According to DFT-PBEsol, GaAlN2 (space group R-3m) (-1% biaxial strain in the (11-20) plane) has a bulk modulus of 266 GPa.
At the DFT-PBE level, rock-salt CsF shows a bulk modulus of 21 GPa. Experiment gives it a bulk modulus of 23.5 GPa (rock-salt).
According to DFT-PBEsol, Al2GaSb2As (space group I-4m2, No. 119) has a bulk modulus of 58 GPa.
At the DFT-PBEsol level, LaH3 (space group Fm-3m, No. 225) shows a bulk modulus of 86 GPa. When it is measured, the bulk modulus is 90 GPa.